Simulation summary

We ran DFT-r2SCAN on the (001) Bi4Sc5Se surface (space group I4/mmm) and found that its adsorption energy of the undissociated NH3 molecule with the r²SCAN meta-GGA is -0.97 eV.